AM05 predicts that Fe₃PbSi₂ [P6̄m2] (remark: another spin order may be lower) has a total moment μ_tot of 4.76 μB per formula unit. PBE gives Ca5Ni17Ge8 [Amm2] a total spin moment of 0.00 μB per formula unit. PBEsol gives Gd₂BiO₂ [I4/mmm] (remark: other calculations of this phase find no net moment) a total spin moment per formula unit of 13.96 μB. r2SCAN predicts that PtCuGa [Pnma] has a magnetic moment of 0.00 μB per formula unit. PBEsol gives LaCu2O4 [I41/a] (remark: the magnetic order is undecided) a total magnetic moment of 0.00 μB per formula unit. r2SCAN0 predicts that KYCl4 [P2/c] has a total magnetic moment of 0.00 μB per formula unit. r2SCAN gives RbScSiO₄ [R3̄] a total magnetic moment of 0.00 μB/formula unit. HSE06 predicts that CaZrGeO₅ [P1̄] has a net moment of 0.00 μB/formula unit. r2SCAN+rVV10 gives L21 VCo₂Al a magnetic moment of 2.00 μB per formula unit. LDA predicts that Co3Ni5 [I-4m2] (remark: another spin order may be lower) has a net moment of 8.08 μB/formula unit. r2SCAN gives ZrHgCd [F4̄3m] a total magnetic moment of 0.00 μB/formula unit. r2SCAN predicts that Sr₄O₃(O₂) [P4/mmm] has a magnetic moment of 0.00 μB per formula unit. r2SCAN+U predicts that Sc₂WO₆ [P4₂/mnm] has a magnetic moment of 0.00 μB per formula unit. r2SCAN+U gives MgV2O5 [Cmcm] a total magnetization per formula unit of 0.00 μ_B. r2SCAN gives Mg₂HgCdS₄ [I4̄2m] a magnetic moment of 0.00 μB per formula unit. r2SCAN+rVV10 predicts that Mg₂ZrN₂ [P3̄m1] has a magnetic moment per formula unit of 0.00 μB.